DFT results

When Sb$_{3}$Al$_{2}$P$_{4}$As (space group R3m, #160) is calculated with hybrid DFT (HSE06) (remark: doubtful: it includes the strain energy of another functional's geometry), the energy of formation is -0.07 eV/atom.